| Compound | Symmetry | Theory | Result |
|---|---|---|---|
| triclinic Mo1 Nb2 Ta4 | P-1 | r2SCAN | shortest Ta–Mo distance 2.76 Å; dNN(Nb–Nb) 2.77 Å |
| rhombohedral Cs4 F8 K3 Na1 | R-3m | r2SCAN | shortest Na–F distance 2.58 Å; shortest K–F distance 2.67 Å; shortest Cs–F distance 2.92 Å |